When Ca3Bi5 intermetallic in I-4m2 is calculated with r²SCAN+rVV10, the ε_2^inter(3 eV) is 9.5 and the ε_2^inter(5 eV) is 5.4.